Calculated properties

| crystal | space group | theory | result |
|---|---|---|---|
| Ga3AlO6 | R3, no. 146 | PBEsol | cell volume (hexagonal axes) 283.2 Å³; number of atoms in the cell 30 |
| HfTaNb4N6 | P3m1, no. 156 | MACE-MPA-0 (machine-learned potential) | cell volume (Z = 1) 132.6 Å³ |
| CaLa2FeO6 | P-1 | r2SCAN+U | cell volume (10 atoms) 128.9 Å³ |
| Rb2RuBr6 | Fm-3m, no. 225 | r2SCAN+rVV10 | cell volume (36 atoms) 1102 Å³ |
| Hf2OsAl3 | P63/mmc, no. 194 | PBEsol | cell volume (Z = 2) 197.7 Å³ |
| CaPt2AlGe | P4/nmm | r²SCAN | cell volume (Z = 2) 185.0 Å³ |
| Ni3S2 | R32, no. 155 | PBEsol | cell volume (hexagonal axes, Z = 3) 192.9 Å³; volume per atom 12.86 Å³ |
| MgSc2ZrO6 | R3 | r²SCAN | cell volume (hexagonal axes, 30 atoms) 348.9 Å³ |
| PtNiCu2 | Pmm2 | EAM (force field) | cell volume (4 atoms) 47.06 Å³ |
| K2In2As2O | C2/m | HSE06 | cell volume 367.6 Å³; number of formula units Z 2 |
| Ba5LaBi3 | Fmmm, no. 69 | PBE | cell volume 3162 Å³; number of formula units Z 8 |
| NiSi2P3 | Imm2, no. 44 | r²SCAN | cell volume (12 atoms) 205.7 Å³; volume per atom 17.14 Å³ |
| Ti4NbWAl6 | C2/m, no. 12 | HISS | cell volume 378.3 Å³; number of atoms in the cell 24 |
| Sr3Rh4Sb4 | I-43m, no. 217 | r²SCAN | cell volume (22 atoms) 535.5 Å³; volume per atom 24.34 Å³ |
| PbSnSSe | P2/m | LDA | cell volume (8 atoms) 200.5 Å³; volume per atom 25.06 Å³ |
| Ta4RhCu | Cmmm, no. 65 | HSE03+SOC | cell volume 198.5 Å³; number of atoms in the cell 12; volume per atom 16.54 Å³ |
| Ba4SrBi3O12 | C2/m | r²SCAN | cell volume 660.4 Å³; number of formula units Z 2 |
| Zn9B2N8 | P213, no. 198 | r²SCAN | cell volume (Z = 4) 804.1 Å³ |
| W2NiB2 | P4/mbm, no. 127 | r²SCAN | cell volume 103.1 Å³; number of formula units Z 2 |
| BaCaHf2O6 | P4/mmm | SevenNet-0 (machine-learned potential) | cell volume 143.2 Å³; number of formula units Z 1; volume per atom 14.32 Å³ |
| Ca3ZnO4 | Amm2, no. 38 | r²SCAN | cell volume 267.3 Å³; number of atoms in the cell 16 |
| Ba6Sr2Mg | Cm, no. 8 | PET-MAD-S 1.6 (machine-learned potential) | cell volume 1008 Å³; number of formula units Z 2; volume per atom 56.02 Å³ |
| CaGeSe2 | R-3m, no. 166 | r2SCAN+rVV10 | cell volume (hexagonal axes, Z = 3) 290.8 Å³ |
| Sr2CdAsSb | Cmc21, no. 36 | r²SCAN | cell volume (Z = 4) 630.9 Å³ |
| MgAl2GeO6 | R3 | r2SCAN+U | cell volume (hexagonal axes) 270.3 Å³; number of atoms in the cell 30 |
| NbTaTi2Si4 | Pmm2 | PBEsol | cell volume (8 atoms) 118.7 Å³ |
| MnVCl4I2 | C2/m | r2SCAN+rVV10 | cell volume 451.0 Å³; number of atoms in the cell 16 |
| CeAcBeN3 | P21/m, no. 11 | r²SCAN | cell volume (Z = 2) 184.2 Å³ |
| La2Zn2GeSn | P-6m2 | PBEsol | cell volume 143.3 Å³; number of formula units Z 1; volume per atom 23.89 Å³ |
| HfGeO4 | I41/amd | LDA | cell volume (Z = 4) 273.6 Å³; volume per atom 11.40 Å³ |
| SrHgCl4 | I41/a, no. 88 | r2SCAN+rVV10 | cell volume 650.2 Å³; number of formula units Z 4 |
| Cd3HgS3Te | R3m, no. 160 | PET-OMAD-S (machine-learned potential) | cell volume (hexagonal axes) 649.1 Å³; number of formula units Z 3 |